Simulation summary

At the r2SCAN, quasi-harmonic to first order level, CaGa2N2 (R-3m, #166) shows a mean linear thermal expansion at 300 K by r2SCAN of 8.3 10⁻⁶/K, a mean linear thermal expansion from 300 to 1000 K by r2SCAN of 9.7 10⁻⁶/K, a mean Grüneisen parameter at 300 K by r2SCAN of 1.30 and a thermal pressure coefficient at 300 K by r2SCAN of 3.25 MPa/K.
According to r2SCAN, quasi-harmonic to first order, N2Sr (I4/mmm, #139) has a mean linear thermal expansion at 300 K by r2SCAN of 17.9 10⁻⁶/K, a mean linear thermal expansion from 300 to 1000 K by r2SCAN of 19.0 10⁻⁶/K, a mean Grüneisen parameter at 300 K by r2SCAN of 1.71 and a thermal pressure coefficient at 300 K by r2SCAN of 3.69 MPa/K.
At the r2SCAN, quasi-harmonic to first order level, C7Nb10 (C2/m, #12) shows a mean linear thermal expansion at 300 K by r2SCAN of 4.8 10⁻⁶/K, a mean linear thermal expansion from 300 to 1000 K by r2SCAN of 5.73 10⁻⁶/K, a mean Grüneisen parameter at 300 K by r2SCAN of 1.36 and a thermal pressure coefficient at 300 K by r2SCAN of 3.31 MPa/K.
According to r2SCAN, quasi-harmonic to first order, CSc2Sn MAX phase has a mean linear thermal expansion at 300 K by r2SCAN of 10.2 10⁻⁶/K, a mean linear thermal expansion from 300 to 1000 K by r2SCAN of 11.17 10⁻⁶/K, a mean Grüneisen parameter at 300 K by r2SCAN of 1.53 and a thermal pressure coefficient at 300 K by r2SCAN of 3.00 MPa/K.